{"compound": "Ir3Pt", "space_group": "R-3m", "method": "r2SCAN", "mass density [g cm⁻³]": 22.13, "formation energy with respect to competing phases [meV per atom]": 35, "atomization energy per atom [eV/atom]": 6.73, "N(E_F) [per eV per atom]": 1.04}
{"compound": "CdHg2Zn3Se6", "space_group": "Cm, monoclinic", "method": "PBEsol", "remark": "doubtful: the gap is so narrow that the bands may be crossed or inverted", "theoretical direct band gap [eV]": 0.111}